* ordered Sr<sub>0.75</sub>Ca<sub>0.25</sub>Ag<sub>2</sub> in C2, external pressure of 2 GPa: BEEF-vdW density of electronic states g(E) within roughly 0.4 eV on either side of the Fermi level 0.390 states/eV per atom
* C<sub>20</sub>H<sub>20</sub>MnN<sub>6</sub>O<sub>10</sub> in P-1: r2SCAN with spin–orbit coupling spin-only saturation magnetization μ₀M_s 0.11 T
* beta-lead tellurite: DFT (r2SCAN) largest electro-optic tensor element r<sub>ij</sub> 4.39 pm/V, (n³r)_max 46.4 pm/V, largest n³r divided by the dielectric constant along the field 1.67 pm/V
* brownmillerite dicalcium aluminate: r2SCAN+rVV10 calculated maximum bandgap in the neighbourhood of the Fermi energy 4.290 eV, calculated HOMO-LUMO gap 4.290 eV